First-principles data

At the r2SCAN+rVV10 level, orthorhombic Ca4BiNSe in Cmcm, no. 63 shows a mean Bader effective charge Q_B of Ca of 1.41 e, a mean Bader effective charge Q_B of Bi of -2.02 e, a mean Bader effective charge Q_B of N of -2.03 e and a mean Bader effective charge Q_B of Se of -1.59 e.